Calculated properties

| Compound | Symmetry | Method | Colour CIELAB (L*) | Colour CIELAB (a*) | Colour CIELAB (b*) | Colour CIELAB (C*) |
|---|---|---|---|---|---|---|
| Ti2NbC2 | C2/c, No. 15 | DFT-r2SCAN | 74 | 2 | 4 | 5 |
| MgSc2Hf3N6 | C2/m, No. 12 | DFT-r2SCAN | 45 | 60 | 9 | 61 |
| Ca8AuIn2 | C2/m, No. 12 | DFT-r2SCAN | 80 | 0.00 | 1 | 1 |
| CaRuPF | P4/nmm | DFT-r2SCAN | 71 | -3 | 4 | 5 |
| LaNiAuAl2 | P4/nmm | DFT-r2SCAN | 75 | 3 | 0.00 | 3 |
| La2Zn2In3 | Cmcm, No. 63 | DFT-r2SCAN | 81 | 0.00 | 1 | 2 |
| full-Heusler Co2ZrGa | Fm-3m | DFT-r2SCAN | 74 | 1 | -5 | 5 |
| ZrPt2Zn2 | P21/m, No. 11 | DFT-r2SCAN | 75 | 2 | 1 | 2 |